DFT results

- Fe(CF<sub>3</sub>SO<sub>3</sub>)<sub>2</sub>·6H<sub>2</sub>O (P-1): HSE06 computed direct gap E<sub>g</sub>^dir 4.44 eV
- HfTaFe<sub>4</sub> (F-43m): r2SCAN bulk modulus K 178 GPa